Computed values

Q: What does DFT (PBEsol) give for ordered Sc₀.₅In₀.₅N (No. 99)?
A: The elastic constant C13 is 129.8 GPa, the elastic constant C33 is 314.1 GPa, the elastic constant C44 is 133.4 GPa, the ν_VRH is 0.241, the isotropic aggregate V_P is 7.372 km/s and the transverse sound velocity v_t of the polycrystalline aggregate is 4.306 km/s.

Q: What does DFT (PBEsol) give for chromium titanium hafnium nitride (CrTiHfN₃) (No. 156) (remark: not the ground state)?
A: The elastic constant C13 is 189.1 GPa, the elastic constant C33 is 399.2 GPa, the elastic constant C44 is 198.0 GPa, the largest atomic spin magnetic moment is 1.795 μ_B, the ν_VRH is 0.247 and the isotropic aggregate V_P is 7.424 km/s.

Task: estimate the DFT (r2SCAN) result for Al₅PAs₂Sb₂ (No. 119).
Answer: elastic constant C13 50.35 GPa, elastic constant C33 105.2 GPa, elastic constant C44 50.92 GPa, ν_VRH 0.256, hardness (Vickers, empirical estimate) 6.080 GPa and isotropic aggregate V_P 5.730 km/s

Task: estimate the hybrid DFT (HSE06) result for W₂GeP (No. 99).
Answer: elastic constant C13 146.2 GPa, elastic constant C33 414.6 GPa, elastic constant C44 176.7 GPa, ν_VRH 0.213, isotropic aggregate V_P 5.908 km/s and transverse sound velocity v_t of the polycrystalline aggregate 3.566 km/s